First-principles data

DFT-r2SCAN run on monoclinic UY2Na3S6 (space group C2/m) finished: distance to the next valence band of its spin = 0.00 eV
r²SCAN + spin-orbit coupling run on tetragonal TiNa2GeO5 (space group P4/nmm), electron transport finished: highest power factor over relaxation time (300 K) = 13 ×10¹⁰ W/(m K² s), highest power factor over relaxation time (600 K) = 15 ×10¹⁰ W/(m K² s), highest power factor over relaxation time (900 K) = 13 ×10¹⁰ W/(m K² s)
DFT-r2SCAN run on amorphous MgAl2O4, interstitial N, mean over sites (remark: the same calculation in HSE06 failed its lab check; a learned potential made the glass) finished: transition level above valence band (-1/-3) = 2.35 eV, transition level above valence band (0/-3) = 2.10 eV
DFT-PBEsol run on TiAgAl3 (space group P3m1) (remark: without LO-TO splitting) finished: top optical phonon = 341 cm-1
r²SCAN+U run on orthorhombic Al2FeTeO8 (space group Cmmm), at T = 300 K finished: lattice thermal conductivity within one 100 nm grain (a) = 21 W/(m K), lattice thermal conductivity within one 100 nm grain (b) = 12 W/(m K), lattice thermal conductivity within one 100 nm grain (c) = 28 W/(m K)
DFT-r2SCAN run on orthorhombic GaIn2Pt2PdZr3 (space group Amm2) finished: unscreened plasma energy of free electrons = 2.84 eV, least unscreened plasma energy over polarisations = 0.85 eV, lowest plasmon = 14.39 eV, sunlight absorbed by an opaque piece = 45 %, daylight through a 10 nm film = 16 %, width of hyperbolic range = 0.34 eV
rev-vdW-DF2 run on Cd4SSeTe2 (space group R3m) finished: volume = 32.0 Å³/atom
r²SCAN+rVV10 with HSE06 band edges run on WSe2(0001) with a Mg3Sb2(0001) overlayer finished: valence offset (film less substrate) = 1.35 eV, conduction offset (film less substrate) = 0.453 eV
DFT-PBEsol run on cubic NiSr6Ba2 (space group Fm-3m) finished: shear modulus = 7 GPa, Young's modulus = 19 GPa
PET-OMat-S (machine-learned potential) run on rhombohedral Pd3IrAs8 (space group R-3), point defect Sb(As) (next to 1 As and 3 Pd), 1 in every 16 substituted finished: substitution energy = 0.20 eV
r²SCAN+rVV10 with HSE06 band edges run on MgBr2 on WS2 finished: electron barrier from the lower sheet into the upper = 1.68 eV
DFT (LDA) run on Ca2N2S (space group C2/c) finished: volume = 16.4 Å³/atom
DFT-PBEsol run on MgSiO3 (space group P21/c), +3% biaxial strain in the (100) plane finished: calculated smallest direct gap = 4.606 eV; vs lab value: unstrained MgSiO3 (enstatite, Pbca): band gap = 8.8 eV (300 K, normal-incidence specular reflectance)
r²SCAN+rVV10 run on orthorhombic SnPbSe3 (space group Pnma) finished: bulk modulus = 32 GPa
r²SCAN+rVV10 run on monoclinic NiP2S6 (space group C2), at T = 300 K finished: lattice thermal conductivity (a) = 12 W/(m K), lattice thermal conductivity (b) = 11 W/(m K), lattice thermal conductivity (c) = 3.2 W/(m K)
DFT-r2SCAN run on orthorhombic IrNb (space group Pmma) finished: absorption of a small sphere in water (400 to 700 nm) = 9.4 μm²/μm³, absorption of a small sphere in water (700 to 1350 nm) = 4.8 μm²/μm³
r²SCAN+rVV10 run on monoclinic RuIn23As7Te24Se (space group Cm) finished: volume = 33.3 Å³/atom
r²SCAN+U run on SrCuF4 (space group I41/a) finished: nearest neighbours (Cu–F) = 1.89 Å, nearest neighbours (Sr–F) = 2.45 Å
DFT-r2SCAN run on CoRuAs6 (space group C2/m) finished: resistivity times mean free path along worst axis = 56.9 ×10⁻¹⁶ Ω m²
r²SCAN+rVV10 run on monoclinic Np2NaK3S6 (space group C2/m) finished: energy above hull = 0.0 meV/atom, cohesive energy = 4.45 eV/atom, density = 4.28 g/cm³, formation energy with spin-orbit coupling = -1.744 eV/atom
r²SCAN+rVV10 with HSE06 band edges run on ZnF2(110) with a MgF2(110) overlayer finished: valence offset (film less substrate) = -0.902 eV, conduction offset (film less substrate) = 2.58 eV
DFT-r2SCAN run on rhombohedral RuSrF6 (space group R-3m) finished: quadrupole coupling size (Ru) = 278 MHz, highest NQR line (Ru) = 81.6 MHz, field gradient Vzz (F) = 13.2 ×10²¹ V/m², field gradient's asymmetry (F) = 0.02
DFT-r2SCAN run on tetragonal Ru4TaTi5 (space group P4/mmm) finished: resistivity times mean free path along worst axis = 28.4 ×10⁻¹⁶ Ω m²
the study of a defect (r²SCAN+rVV10, along one configuration coordinate) run on monoclinic SnCdAg2SeS3 (space group Cm), point defect Pt(Ag) finished: width of the defect's emission band at half its height, at 300 K = 0.26 eV, defect's Huang-Rhys factor = 11.5
r²SCAN + spin-orbit coupling run on tetragonal RuTbAsO (space group P4/nmm), holes in the valence band (remark: The undoped crystal's own electrons and holes change the coefficient by 10 μV/K or more up to 10²¹ per cm³ at 300 K, up to 10²¹ at 600 K and up to 10²¹ at 900 K, and the second set's often at heavier doping and lower temperature too. Those values hang on the overlap, and on giving electrons and holes the same relaxation time. r2SCAN can close a real gap. In the DFT code and without spin-orbit coupling, HSE06 gives these bands no gap) finished: highest power factor over relaxation time (300 K) = 0.47 ×10¹⁰ W/(m K² s), highest power factor over relaxation time (600 K) = 1.1 ×10¹⁰ W/(m K² s), highest power factor over relaxation time (900 K) = 1.4 ×10¹⁰ W/(m K² s)
DFT-r2SCAN run on LaTiSbO6 (space group P312), (11-20) surface, ending in 2 O over O finished: filled surface states above valence top = 0.35 eV, tensile surface stress averaged over directions = 0.9 N/m
r²SCAN+rVV10 with HSE06 band edges run on SrTiO3(110) with a GeSe(001) overlayer finished: valence offset (film less substrate) = 2.54 eV, conduction offset (film less substrate) = 0.538 eV
r²SCAN+rVV10 run on MgBr2(0001)/InGaSb2(100) [zincblende (110)] stack finished: work of separation = 0.154 J/m², shortest distance across = 3.65 Å, interface dipole = -0.128 eV
DFT-r2SCAN run on orthorhombic IrW5Ta6 (space group Immm) finished: absorption of a small sphere in water (400 to 700 nm) = 12 μm²/μm³, absorption of a small sphere in water (700 to 1350 nm) = 4.3 μm²/μm³
DFT-r2SCAN run on orthorhombic IrCoCa (space group Imma) finished: interband ε2 (3 eV) = 11, interband ε2 (5 eV) = 6.1
DFT-HSE06 run on tetragonal CuPd4 (space group I4/mmm) finished: calculated band gap = 0.00 eV
DFT (LDA) run on monoclinic AlGa2ScN4 (space group Pm), +2.25% [100]/[010] shear strain finished: mean electron mass = 0.28 m_e